Simulation summary

## MeB(SMe)2 at 150 °C
PBE-D3 results
TS energy on the oxide surface: 0.46 eV
reaction energy ΔE on oxide: -0.33 eV
common logarithm of the selectivity for the oxide surface: -1.56
log10 of the precursor exposure needed to coat the hole, in Pa·s: 6.20

## SnEt3(NEt2), 300 °C
B3LYP-D3(BJ) results
TS energy on the oxide surface: -0.58 eV
reaction energy ΔE on oxide: -0.77 eV